First-principles data

[r2SCAN+rVV10] CsCeAuSe₃ [Cmcm, #63]: convex hull distance ΔE_hull = 0.0 meV atom⁻¹, atomisation energy per atom = 4.26 eV per atom, mass density = 6.55 g/cm³, SOC-corrected formation energy = -1.421 eV per atom
[r2SCAN meta-GGA] HfO₂ [C2/m, #12]: convex hull distance ΔE_hull = 121 meV atom⁻¹, atomisation energy per atom = 7.70 eV per atom, mass density = 8.03 g/cm³, SOC-corrected formation energy = -3.677 eV per atom [lab value: HfO2 (monoclinic, P21/c): formation enthalpy = -1144.7 kJ/mol (298 K); HfO2 (phase not stated): cohesive energy = 7.815 eV per atom (heats of formation); HfO2 (tetragonal, P42/nmc): density = 10.1 g/cm³]
[r2SCAN+rVV10] TlInZrCl₆ [P3̄1c, #163]: convex hull distance ΔE_hull = 58 meV atom⁻¹, atomisation energy per atom = 3.80 eV per atom, mass density = 3.67 g/cm³, SOC-corrected formation energy = -1.680 eV per atom
[r2SCAN meta-GGA] Na₂ZrSe₃ [C2/m, #12]: convex hull distance ΔE_hull = 0.0 meV atom⁻¹, atomisation energy per atom = 4.12 eV per atom, mass density = 4.32 g/cm³